Crystal, Symmetry, Method, Theoretical density [g cm⁻³], E_hull (compound itself excluded from the hull) [meV atom⁻¹], Cohesion energy [eV atom⁻¹]
CaBaS2, I4_1/amd, DFT (r2SCAN), 3.53, 83, 4.87